First-principles data

alpha-zirconium by PBE -> cell volume 46.54 Å³, number of atoms in the cell 2
Cd$_3$Hg$_7$AgGdTe$_4$Se$_8$ (P1) by r2SCAN+rVV10 -> unit cell volume (Z = 1) 744.7 Å³
NiCo$_5$FePt (Immm) by PBEsol -> unit cell volume (Z = 2) 179.0 Å³
Pd3NiZn2 (Cmmm) by PBEsol -> unit cell volume 318.7 Å³, number of atoms in the cell 24, volume per atom 13.28 Å³
Ga$_4$PAs$_2$Sb (R3m) by PBEsol -> unit cell volume (hexagonal axes) 562.1 Å³, number of formula units Z 3
Rb2AgRhF6 (Fm-3m) by BLYP -> unit-cell volume (Z = 4) 714.3 Å³, volume per atom 17.86 Å³
Sm$_2$BaO$_4$ (Pnma) by r2SCANh -> cell volume V 461.7 Å³, number of atoms in the cell 28
NbTaC (P3m1) by PBE -> cell volume (Z = 1) 42.20 Å³, volume per atom 14.07 Å³
Sn$_2$PbCd$_3$Se$_4$Te$_2$ (C2) by r2SCAN -> cell volume V (Z = 2) 654.4 Å³, volume per atom 27.27 Å³
B2 AgSc by PET-OMAD-S (machine-learned potential) -> unit cell volume (Z = 1) 38.62 Å³, volume per atom 19.31 Å³
Ga$_2$InZn$_3$Pd$_3$Rh$_3$ (Cmm2) by r2SCAN -> cell volume (24 atoms) 342.8 Å³
CoW$_3$Mo$_2$Ta$_6$ (Immm) by r2SCAN -> unit cell volume 392.1 Å³, number of formula units Z 2, volume per atom 16.34 Å³
In5N4Sb (I-4) by GFN1-xTB (tight binding) -> conventional cell volume 377.6 Å³, number of formula units Z 2
Y2O2(CO3) (Cmcm) by r2SCAN -> cell volume 387.8 Å³, number of formula units Z 4, volume per atom 12.12 Å³
BaScCuSe3 (P21/m) by PBEsol -> cell volume 289.1 Å³, number of atoms in the cell 12, volume per atom 24.09 Å³
Li2MgGa (Fm-3m) by r2SCAN -> volume of the unit cell (Z = 4) 261.9 Å³